Calculated properties

Ac1 Nb1 O4 in I4₁/a, no. 88 | DFT-r2SCAN | mass per unit volume 6.94 g/cm3 | energy relative to the most stable decomposition products -105 meV/atom | crystal binding energy relative to isolated atoms 6.98 eV/atom